Calculations on AlAs(110) covered by NaBr(100) with r2SCAN+rVV10 with HSE06 band edges yield a band offset VBM(NaBr) − VBM(AlAs) of -2.05 eV and a band offset CBM(NaBr) − CBM(AlAs) of 1.30 eV. With HSE06 hybrid DFT, we obtain for InAs(110) covered by AgAlTe₂(110), fit 2 (remark: this method missed its lab check) a band offset VBM(AgAlTe₂) − VBM(InAs) of -0.13 eV and a band offset CBM(AgAlTe₂) − CBM(InAs) of 1.54 eV.